Simulation summary

When BaV13O18 in P1 is calculated with r2SCAN+U, the energy above hull is 2 meV/atom and the density is 5.22 g/cm³.

When Li2Mg3F8 in Cmce is calculated with DFT (r2SCAN), the energy above hull is 52 meV/atom, the cohesive energy is 4.76 eV/atom and the density is 2.78 g/cm³.

We ran DFT (r2SCAN) on KBeCmF6 in P21/m and found that its energy above hull is 1 meV/atom, its cohesive energy is 5.30 eV/atom, its density is 5.40 g/cm³, its net moment is 0.00 μB per formula unit and its formation energy with spin-orbit coupling is -3.764 eV/atom.

When Na2PbTeSe in Cmcm is calculated with r2SCAN+rVV10, the energy above hull is 78 meV/atom, the cohesive energy is 2.98 eV/atom, the density is 4.76 g/cm³ and the formation energy with spin-orbit coupling is -0.831 eV/atom.

We ran r2SCAN+rVV10 on Rb4Ce3ScTe8 in R-3m and found that its energy above hull is 16 meV/atom, its cohesive energy is 4.14 eV/atom, its density is 4.96 g/cm³ and its formation energy with spin-orbit coupling is -1.593 eV/atom.

We ran r2SCAN+rVV10 on C6H22N2O6P2 in P2_1/c and found that its energy above hull is 69 meV/atom, its cohesive energy is 4.14 eV/atom and its density is 1.53 g/cm³.

We ran DFT (r2SCAN) on langasite-type La3Ga5HfO14 and found that its energy above hull is 2 meV/atom, its cohesive energy is 6.02 eV/atom, its density is 6.30 g/cm³ and its formation energy with spin-orbit coupling is -2.889 eV/atom.

When Na2Ca3CeSe6 in C2/m is calculated with r2SCAN+rVV10, the energy above hull is 11 meV/atom, the cohesive energy is 4.44 eV/atom and the density is 4.21 g/cm³.

We ran r2SCAN+U on Na2CaUO4 in P2/m and found that its energy above hull is 29 meV/atom and its density is 5.63 g/cm³.

We ran DFT (r2SCAN) on phenacite-type LiZnAsO4 and found that its energy above hull is 0.0 meV/atom, its cohesive energy is 4.24 eV/atom and its density is 3.94 g/cm³.

When La8Ag2C in C2/m is calculated with DFT (r2SCAN), the energy above hull is 42 meV/atom, the cohesive energy is 4.19 eV/atom and the density is 6.36 g/cm³.

We ran DFT (r2SCAN) on La2InRhO6 in P2_1/c and found that its energy above hull is 13 meV/atom, its cohesive energy is 5.86 eV/atom and its density is 7.41 g/cm³.

When Rb2CePmS4 in P2/m is calculated with r2SCAN+rVV10 (remark: 4f levels left out), the energy above hull is 0.0 meV/atom, the density is 4.17 g/cm³ and the net moment without the 4f moments of Pm is 1 μB per formula unit.

We ran DFT (r2SCAN) on RuMo2Se4 in P-1 and found that its energy above hull is 0.0 meV/atom, its cohesive energy is 4.63 eV/atom and its density is 6.64 g/cm³.

When CaZnPF in P4/nmm is calculated with DFT (r2SCAN), the energy above hull is 38 meV/atom, the cohesive energy is 4.04 eV/atom and the density is 3.94 g/cm³.

We ran r2SCAN+U on Rb2MgVF6 in Fm-3m and found that its energy above hull is 0.0 meV/atom and its density is 4.28 g/cm³.

We ran r2SCAN+U on SmCoO3 in Pnma and found that its energy above hull is 0.0 meV/atom and its density is 8.08 g/cm³. Measurements on it find a density of 8.04 g/cm³ (perovskite, from unit-cell volume).

When NiAs-type MgSe in P63/mmc is calculated with DFT (r2SCAN), the energy above hull is 24 meV/atom, the cohesive energy is 3.57 eV/atom and the density is 4.17 g/cm³. In experiments on MgSe (phase not stated), the cohesive energy is 662 kJ/mol (heats of formation). In experiments on MgSe (rock salt, Fm-3m), the density is 4.2 g/cm³.

When Fr2AgAlCl6 in Fm-3m is calculated with r2SCAN+rVV10, the energy above hull is 12 meV/atom, the density is 4.94 g/cm³ and the formation energy with spin-orbit coupling is -1.855 eV/atom.

When K3RhO3 in P-1 is calculated with DFT (r2SCAN), the energy above hull is 51 meV/atom, the cohesive energy is 3.59 eV/atom and the density is 3.21 g/cm³.

When BiAsSe3 in P2_1/m is calculated with r2SCAN+rVV10, the energy above hull is 66 meV/atom, the cohesive energy is 2.96 eV/atom, the density is 6.48 g/cm³ and the formation energy with spin-orbit coupling is -0.172 eV/atom.

We ran DFT (r2SCAN) on TlAg2PO4 in I222 and found that its energy above hull is 0.0 meV/atom, its cohesive energy is 4.21 eV/atom, its density is 7.22 g/cm³ and its formation energy with spin-orbit coupling is -1.362 eV/atom.

We ran DFT (r2SCAN) on CaMgSc4O8 in R3m and found that its energy above hull is 99 meV/atom, its cohesive energy is 6.59 eV/atom and its density is 3.51 g/cm³.

When Ag2Al2SeS3 in C2 is calculated with DFT (r2SCAN), the energy above hull is 3 meV/atom, the cohesive energy is 3.91 eV/atom and the density is 4.19 g/cm³.